Computed values

r2SCAN meta-GGA run on GaN (gallium nitride), substitutional B impurity at the Ga site next to a Ga vacancy defect (B_Ga–Vac_Ga) (remark: B_Ga–v_Ga(+2) can rearrange into a lower defect; the host may rearrange around B_Ga–v_Ga(+2); B_Ga–v_Ga can rearrange into a lower defect) finished: binding energy (positive if they attract) (B_Ga(+1) + v_Ga(+1) → B_Ga–v_Ga(+2)) = 0.41 eV
HSE06 hybrid DFT run on alpha-Al2O3 in R-3c, La on Al's site next to a vacancy of Al (remark: La_Al–v_Al(-3) may not be converged; La_Al–v_Al can rearrange into a lower defect; v_Al can rearrange into a lower defect) finished: binding energy (positive if they attract) (La_Al(0) + v_Al(-3) → La_Al–v_Al(-3)) = 0.76 eV